Task: estimate the r²SCAN result for the yttrium nickel indium germanide Y4Ni2InGe4 [No. 12].
Answer: B0 95 GPa

Q: What does r²SCAN give for the vanadium nickel germanide V6NiGe [No. 200]?
A: The shear modulus μ is 97.5 GPa, the Young's modulus is 251 GPa, the Poisson's ratio is 0.29, the mass per unit volume is 7.03 g/cm^3, the B is 200 GPa and the universal anisotropy is 0.13.

Q: What does r²SCAN give for TiInTlKCl6 [No. 146] ((11-20) biaxial strain, ε = +1%)?
A: The net magnetic moment μ is 0.10 Bohr magnetons per atom.

Q: What does r²SCAN give for epsilon-Fe2N-type W2C?
A: The bare intraband plasma frequency ħω_p is 5.06 eV, the total solar absorptance of an opaque surface is 39 %, the VLT (10 nm film) is 22 %, the spectral extent of optical hyperbolicity is 0.00 eV and the mean ε2 over 800–2500 nm (interband only, no Drude term) is 48.

Q: What does r²SCAN give for Rh2IrTe6 [C2/m]?
A: The imaginary part of the interband dielectric function at 3 eV is 18 and the imaginary part of the interband dielectric function at 5 eV is 7.0.

Q: What does r²SCAN give for Nb2BAs [No. 194]?
A: The absorption cross section per unit volume of a small sphere in water from 400 to 700 nm is 11 μm²/μm³ and the absorption cross section per unit volume of a small sphere in water from 700 to 1350 nm is 4.8 μm²/μm³.

Task: estimate the r²SCAN result for intermetallic SrCu6Zn6 [No. 71].
Answer: bare intraband plasma frequency ħω_p 5.48 eV, minimum unscreened ħω_p over polarizations 5.06 eV, energy of the lowest plasmon mode 11.47 eV, Q_LSP (−ε′/ε″) at 633 nm 1.7, total solar absorptance of an opaque surface 21 % and VLT (10 nm film) 32 %

Task: estimate the r²SCAN result for CoSbS [No. 61] (absolute temperature 600 K).
Answer: upper cut-off frequency enclosing 50% of the integrated spectral thermal conductivity κ(ω) for 100 nm grains 81 cm^-1 and upper cut-off frequency enclosing 90% of the integrated spectral thermal conductivity κ(ω) for 100 nm grains 155 cm^-1

Task: estimate the r2SCAN with HSE06 band edges result for F at the O position (F(O)) in indium oxide In2O3 [No. 60] (Wyckoff position 4c at (0, 0.96, 0.25), growth conditions giving the defect its lowest formation energy) (remark: Its formation energy is below zero at every Fermi level, so either the crystal takes up this defect in bulk, or a competing phase that would limit it isn't listed).
Answer: defect formation energy E^f for a mid-gap Fermi level -1.64 eV

Task: estimate the GGA-PBEsol result for intermetallic Hf3ScAg4 [No. 107] (remark: without LO-TO splitting).
Answer: highest-frequency Γ mode without LO–TO splitting 235 cm^-1

Task: estimate the r2SCAN + spin-orbit coupling result for vacancy-ordered double perovskite PdK2Br6.
Answer: valence-band split-off energy 0.28 eV, energy separation of the spin-split valence bands 0.00 meV, VB spin-splitting coefficient α 0.00 eV Å, CB spin splitting 0.00 meV and spin-splitting parameter α of the conduction band 0.00 eV Å

Q: What does r2SCAN+rVV10 with HSE06 band edges give for InGaP2 (112) [P-4m2] [zincblende (110)] contacted by MoB (001) [I4_1/amd] (remark: this method failed a lab check: a barrier's change between two metals on one substrate)?
A: The n-type barrier height is 0.69 eV and the p-type barrier height is 1.09 eV.